r2SCAN meta-GGA run on hexagonal YRhSb (yttrium rhodium antimonide) (P63mc, hexagonal) finished: unit-cell volume (Z = 2) = 129.4 Å³